Formula	Space group	Method	Remark	ΔE (vs. P-3m1 phase) [meV per atom]
cubic Mg2Cu	#225	rSCAN	doubtful: it includes the strain energy of another functional's geometry	-33.48